LaIrB [No. 14], temperature: 1200
functional: PET-MAD corrected by r2SCAN, by classical dynamics
mean α$_L$ (300–1200 K) from MD with a DFT-corrected interatomic potential: 8.8 10⁻⁶/K